Calculated properties

Formula & Space group & Case & Method & Remark & Result \\
\hline
Mg₃Al₃N₅ & Pc & - & HSE06 & - & calculated energy band gap 3.52 eV \\
AgCuBi & I4mm & - & r2SCAN & doubtful: differences from other cells or methods may come from unequal k-meshes, smearings or other settings & minimum optical phonon frequency ω_min at the Γ point (imaginary modes negative) 32.06 cm^-1 \\
Li5TaO5 & C2/m & Cl on O's site, site 4i at 0.16 0 0.82 & r2SCAN with HSE06 band edges & further charges may be stable & (0/1+) defect level above the top of the valence band 4.43 eV; (0/1+) defect level below the bottom of the conduction band 0.93 eV \\
Rb₃Pu₂O₇ & I4/mmm & - & r2SCAN & - & energy above hull (E_hull) 56 meV/atom; atomization energy per atom 4.93 eV atom⁻¹; crystallographic density Dx 6.82 g/cm^3; formation energy with SOC -2.610 eV atom⁻¹ \\
MnCuGa & P-62m & - & r2SCAN & - & ΔEf -0.16 eV atom⁻¹ \\
MoNb₂Si₂ & P4/mbm & - & PBEsol & without LO-TO splitting & highest Γ-point phonon frequency 470 cm^-1 \\
double perovskite Sr₂InTaO₆ & - & substitutional Mg impurity at the In site & r2SCAN with HSE06 band edges & - & no. of unpaired electrons for defect charge +2 1; no. of unpaired electrons for defect charge +1 0.00; no. of unpaired electrons for defect charge 0 1; no. of unpaired electrons for defect charge -1 0.00 \\
Sc2Pd3Cu2 & C2/m & - & r2SCAN & - & Drude plasma energy ħΩ_p 3.86 eV; RMS Fermi velocity 4.29 ×10⁵ m/s; electrical resistivity times electron MFP 15.2 ×10⁻¹⁶ Ω m²; minimum plasma frequency 3.45 eV; highest plasma frequency ωp in any direction 4.17 eV; product of bulk resistivity and mean free path (ρ0λ) along the optimal axis 13.1 ×10⁻¹⁶ Ω m² \\
Np3Rh4P4 & Immm & - & r2SCAN & - & average Bader charge of Np 1.49 e; average Bader charge of Rh -0.34 e; average Bader charge of P -0.78 e \\
AgI(110)/hexagonal BN(0001) & - & - & r2SCAN+rVV10 & - & work of interfacial separation 0.184 J/m2; shortest interfacial contact distance 3.52 Å; interfacial dipole energy 0.0861 eV \\
Ba₄As₂HBr & R-3m & -1.5% biaxial strain in the (0001) plane & PBEsol & - & minimum optical phonon frequency ω_min at the Γ point (imaginary modes negative) 33.49 cm^-1 \\
Ca₂Au₅Ga₃ & P-4m2 & - & r2SCAN & - & cell volume per atom 20.5 A^3/atom \\
YAgBi2 & P4/nmm & - & r2SCAN+rVV10 & - & electronic density of states N(EF) with SO coupling 0.28 per eV per atom \\
Ca₃Au₈Si₃ & P-1 & substitutional Cu impurity at the Au site (site 4 of 4), 1 in 16 & HSE06 & - & density of states N(E) averaged over approximately EF ± 0.4 eV 0.305 states/eV per atom \\
NbMo7 & P4/mmm & (100) surface, ending in 4 Mo over NbMo3 and, on the other side, ending in NbMo3 over 4 Mo & r2SCAN & - & average surface energy 2.98 J/m2; azimuthally averaged mean surface stress (tensile > 0) 3.0 N/m \\
Ru4RhAl5 & P4/mmm & - & r2SCAN & - & elastic constant C11 355 GPa; elastic constant C12 154 GPa; elastic constant C13 153 GPa; elastic constant C33 356 GPa; elastic constant C44 130 GPa; elastic constant C66 134 GPa \\